First-principles data

- orthorhombic ZnCuF₄ (Cmmm, No. 65): r²SCAN+U formation energy from the elements -2.23 eV/atom
- hexagonal Al₃PtHf₃Ge₂ (P-62m, No. 189): PBEsol formation energy from the elements -0.68 eV/atom
- Ir0.746Co0.254 (Fm-3m), random alloy: r2SCAN formation energy from the elements 0.04 eV/atom
- monoclinic RhCuSe₂ (P2₁/m, No. 11): r2SCAN formation energy from the elements -0.32 eV/atom
- rhombohedral CaBa₂Si₆ (R-3, No. 148): PET-OMAD-S (machine-learned potential) formation energy from the elements -0.40 eV/atom
- rhombohedral Nb₃TiO₆ (R-3, No. 148): r2SCAN formation energy from the elements -2.79 eV/atom
- triclinic AuCu₂Ba₄ (P-1, No. 2), P-1 order: r2SCAN formation energy from the elements -0.19 eV/atom
- orthorhombic AgCs₂P (Cmcm, No. 63): r²SCAN+rVV10 formation energy from the elements -0.44 eV/atom
- orthorhombic AlCr₃ (Immm, No. 71): r2SCAN formation energy from the elements -0.14 eV/atom
- V2O5 (P-1): r2SCAN formation energy from the elements -2.38 eV/atom [measured: V2O5 (Pmmn): formation enthalpy -1552.4 kJ/mol, or -2.2985 eV/atom]
- trigonal Mg₅SrP₄ (P-3m1, No. 164): r2SCAN formation energy from the elements -0.96 eV/atom
- monoclinic Rh₃RuZr₂Hf₂ (Cm, No. 8), 2 + 2 superlattice: r2SCAN formation energy from the elements -0.86 eV/atom